{"formula": "zinc iodate", "sg": "P2₁", "case": "hole-type charge carriers", "xc": "r2SCAN + spin-orbit coupling", "Seebeck coefficient at 600 K and a carrier concentration of 1e+18 cm⁻³ [μV/K]": 790, "Seebeck coefficient at 600 K and a carrier concentration of 1e+19 cm⁻³ [μV/K]": 591, "Seebeck coefficient at 600 K and a carrier concentration of 1e+20 cm⁻³ [μV/K]": 393, "Seebeck coefficient at 600 K and a carrier concentration of 1e+21 cm⁻³ [μV/K]": 197}
{"formula": "Cu3TaSe2S2", "sg": "Cmm2", "case": "holes", "xc": "r2SCAN + spin-orbit coupling", "Seebeck coefficient at 600 K and a carrier concentration of 1e+18 cm⁻³ [μV/K]": 679, "Seebeck coefficient at 600 K and a carrier concentration of 1e+19 cm⁻³ [μV/K]": 482, "Seebeck coefficient at 600 K and a carrier concentration of 1e+20 cm⁻³ [μV/K]": 291, "Seebeck coefficient at 600 K and a carrier concentration of 1e+21 cm⁻³ [μV/K]": 129}
{"formula": "C₄H₁₀CaN₂O₁₀", "sg": "C2/c", "case": "hole-type charge carriers", "xc": "HSE06 + spin-orbit coupling", "remark": "The holes are so heavy that they may hop rather than move in bands, which the calculation assumes", "Seebeck coefficient at 600 K and a carrier concentration of 1e+18 cm⁻³ [μV/K]": 762, "Seebeck coefficient at 600 K and a carrier concentration of 1e+19 cm⁻³ [μV/K]": 564, "Seebeck coefficient at 600 K and a carrier concentration of 1e+20 cm⁻³ [μV/K]": 364, "Seebeck coefficient at 600 K and a carrier concentration of 1e+21 cm⁻³ [μV/K]": 158}
{"formula": "LuBiO₄", "sg": "P2₁/c", "case": "n-type carriers", "xc": "r2SCAN + spin-orbit coupling", "Seebeck coefficient at 600 K and a carrier concentration of 1e+18 cm⁻³ [μV/K]": -454, "Seebeck coefficient at 600 K and a carrier concentration of 1e+19 cm⁻³ [μV/K]": -262, "Seebeck coefficient at 600 K and a carrier concentration of 1e+20 cm⁻³ [μV/K]": -103}
{"formula": "LiGe", "sg": "I41/a", "case": "holes", "xc": "HSE06 + spin-orbit coupling", "Seebeck coefficient at 600 K and a carrier concentration of 1e+18 cm⁻³ [μV/K]": -6, "Seebeck coefficient at 600 K and a carrier concentration of 1e+19 cm⁻³ [μV/K]": -3, "Seebeck coefficient at 600 K and a carrier concentration of 1e+20 cm⁻³ [μV/K]": 23, "Seebeck coefficient at 600 K and a carrier concentration of 1e+21 cm⁻³ [μV/K]": 48}
{"formula": "C₈H₇CuO₂S", "sg": "Pc", "case": "n-type carriers", "xc": "r2SCAN + spin-orbit coupling", "remark": "The undoped crystal's own electrons and holes change the coefficient by 10 μV/K or more up to 10¹⁸ per cm³ at 900 K, and the second set's often at heavier doping and lower temperature too. Those values hang on the gap, and on giving electrons and holes the same relaxation time. r2SCAN usually makes a gap too narrow. HSE06 gives these bands a gap of 2.22 eV", "Seebeck coefficient at 600 K and a carrier concentration of 1e+18 cm⁻³ [μV/K]": -592, "Seebeck coefficient at 600 K and a carrier concentration of 1e+19 cm⁻³ [μV/K]": -395, "Seebeck coefficient at 600 K and a carrier concentration of 1e+20 cm⁻³ [μV/K]": -205, "Seebeck coefficient at 600 K and a carrier concentration of 1e+21 cm⁻³ [μV/K]": -75}
{"formula": "Rb2O2H2SeCl4", "sg": "Cmc21", "case": "electrons", "xc": "HSE06 + spin-orbit coupling", "Seebeck coefficient at 600 K and a carrier concentration of 1e+18 cm⁻³ [μV/K]": -706, "Seebeck coefficient at 600 K and a carrier concentration of 1e+19 cm⁻³ [μV/K]": -507, "Seebeck coefficient at 600 K and a carrier concentration of 1e+20 cm⁻³ [μV/K]": -310, "Seebeck coefficient at 600 K and a carrier concentration of 1e+21 cm⁻³ [μV/K]": -120}
{"formula": "Ca₄Te₂SeS", "sg": "P2/m", "case": "n-type carriers", "xc": "r2SCAN + spin-orbit coupling", "Seebeck coefficient at 600 K and a carrier concentration of 1e+18 cm⁻³ [μV/K]": -585, "Seebeck coefficient at 600 K and a carrier concentration of 1e+19 cm⁻³ [μV/K]": -388, "Seebeck coefficient at 600 K and a carrier concentration of 1e+20 cm⁻³ [μV/K]": -199, "Seebeck coefficient at 600 K and a carrier concentration of 1e+21 cm⁻³ [μV/K]": -62}